compound & space group & functional & V/N [Å3/atom] \\
\hline
Rb3KCa2Pb2 & Pm & r2SCAN meta-GGA & 52.1 \\
MnCo3Ge2 & P-3m1 & r2SCAN meta-GGA & 11.7 \\